Computed values

formula; space group; method; remark; result
As2P; P1; r²SCAN shifted to the HSE06 gap; -; "calculated E_onset − Eg 0.32 eV; direct absorption onset at α = 10 μm⁻¹ 1.94 eV; absorption coefficient at 589 nm from direct transitions 18 per μm; ideal solar cell efficiency for a 0.5 μm thick absorber with direct absorption only 23.7 %"
NaRhSe2; P-3m1; r²SCAN shifted to the HSE06 gap; -; "calculated E_onset − Eg 0.25 eV; direct absorption onset at α = 10 μm⁻¹ 2.07 eV; absorption coefficient at 589 nm from direct transitions 18 per μm; ideal solar cell efficiency for a 0.5 μm thick absorber with direct absorption only 22.2 %"
AgRhF4; P2_1/c; r²SCAN shifted to the HSE06 gap; -; "calculated E_onset − Eg 0.55 eV; direct absorption onset at α = 10 μm⁻¹ 3.08 eV; absorption coefficient at 589 nm from direct transitions 0.00 per μm; ideal solar cell efficiency for a 0.5 μm thick absorber with direct absorption only 7.6 %"
CsK2TeCl; Cmcm; r²SCAN+rVV10 shifted to the HSE06 gap; -; "calculated E_onset − Eg 0.27 eV; direct absorption onset at α = 10 μm⁻¹ 4.07 eV; absorption coefficient at 589 nm from direct transitions 0.00 per μm; ideal solar cell efficiency for a 0.5 μm thick absorber with direct absorption only 5.9 %"
Li3Dy2HoSe6; C2/m; r²SCAN shifted to the HSE06 gap; 4f levels left out; "calculated E_onset − Eg 1.16 eV; direct absorption onset at α = 10 μm⁻¹ 3.57 eV; absorption coefficient at 589 nm from direct transitions 0.00 per μm; ideal solar cell efficiency for a 0.5 μm thick absorber with direct absorption only 0.8 %"
RbAuGeSe3; C2/m; r²SCAN+rVV10 shifted to the HSE06 gap; -; "calculated E_onset − Eg 0.21 eV; direct absorption onset at α = 10 μm⁻¹ 2.84 eV; absorption coefficient at 589 nm from direct transitions 1.8 per μm; ideal solar cell efficiency for a 0.5 μm thick absorber with direct absorption only 20.1 %"
FrCuAu2S2; C2/m; r²SCAN+rVV10 shifted to the HSE06 gap; -; "calculated E_onset − Eg 0.61 eV; direct absorption onset at α = 10 μm⁻¹ 3.12 eV; absorption coefficient at 589 nm from direct transitions 0.00 per μm; ideal solar cell efficiency for a 0.5 μm thick absorber with direct absorption only 6.5 %"
Fr2SiP2; Ibam; r²SCAN+rVV10 shifted to the HSE06 gap; -; "calculated E_onset − Eg 0.54 eV; direct absorption onset at α = 10 μm⁻¹ 2.81 eV; absorption coefficient at 589 nm from direct transitions 0.00 per μm; ideal solar cell efficiency for a 0.5 μm thick absorber with direct absorption only 11.5 %"
Na2Sc2NpSe6; C2/m; r²SCAN+rVV10 shifted to the HSE06 gap; -; "calculated E_onset − Eg 0.21 eV; direct absorption onset at α = 10 μm⁻¹ 2.94 eV; absorption coefficient at 589 nm from direct transitions 0.00 per μm; ideal solar cell efficiency for a 0.5 μm thick absorber with direct absorption only 11.2 %"
Hg2TeO4; C2/c; r²SCAN+rVV10 shifted to the HSE06 gap; -; "calculated E_onset − Eg 0.14 eV; direct absorption onset at α = 10 μm⁻¹ 3.66 eV; absorption coefficient at 589 nm from direct transitions 0.00 per μm; ideal solar cell efficiency for a 0.5 μm thick absorber with direct absorption only 7.1 %"
C22H30N4O12Zn3; P-1; r²SCAN+rVV10 shifted to the HSE06 gap; -; "calculated E_onset − Eg 0.04 eV; direct absorption onset at α = 10 μm⁻¹ 3.24 eV; absorption coefficient at 589 nm from direct transitions 0.00 per μm"
Cr4OF11; P1; r²SCAN+U shifted to the HSE06 gap; -; "calculated E_onset − Eg 0.46 eV; direct absorption onset at α = 10 μm⁻¹ 3.20 eV; absorption coefficient at 589 nm from direct transitions 0.00 per μm; ideal solar cell efficiency for a 0.5 μm thick absorber with direct absorption only 4.6 %"